crystal & symmetry & theory & result \\
\hline
CdHg$_{2}$Zn$_{3}$Te$_{6}$ & P31m, No. 157 & GGA-PBEsol & cell volume V (12 atoms) 373.3 Å³ \\
TlCl (thallium monochloride) & Fm-3m, No. 225 & GGA-PBEsol & cell volume V (Z = 4) 256.5 Å³ \\